With r2SCAN+U, we obtain for MoAlY2O6 (space group P21/c) (remark: without LO-TO splitting) a highest Γ-point phonon frequency of 702 cm-1.
Calculations on NiWSi (space group Pnma) with DFT-r2SCAN yield a modulus of rigidity (G) of 110 GPa and a modulus of elasticity of 291 GPa.
With PBEsol+DMFT, we obtain for Pd3O8 (space group R-3) a largest long-lived d-shell local moment in the paramagnetic state of 0.315 Bohr magnetons, a maximum short-time (τ = 0) d-shell moment of 1.177 Bohr magnetons and an effective mass enhancement of 1.656.
With DFT-r2SCAN, we obtain for Al4Zr5 (space group P63/mcm) (remark: elastically unstable) a stiffness coefficient c11 of 202 GPa, a stiffness coefficient c12 of 77.3 GPa, a stiffness coefficient c13 of 50.3 GPa, a stiffness coefficient c33 of 200 GPa and a stiffness coefficient c44 of -9.4 GPa.
With DFT-r2SCAN, we obtain for Sr2Ir3Al9 (space group C2/c) a Sr 4d PDOS at E_F (states/eV/Sr atom) of 0.49, an Ir 5d PDOS at E_F (states/eV/Ir atom) of 0.31 and an Al 3p PDOS at E_F (states/eV/Al atom) of 0.27.
With DFT-PBEsol, we obtain for AlIn2P2As (space group P3m1) an average volume per atom of 24.5 Å³ per atom.
With DFT-r2SCAN, we obtain for RbZn2(BO3)Br2 (space group R32) a max. thickness-shear k² of 1.3 %, a largest effective e_31 of a substrate-clamped film of 0.16 C/m2 and a maximum energy harvesting figure of merit of 0.69 GPa.
Calculations on Ru2MgSb2 (space group I4/mmm) with DFT-r2SCAN yield a density of states at the Fermi energy of 0.37 per eV per atom.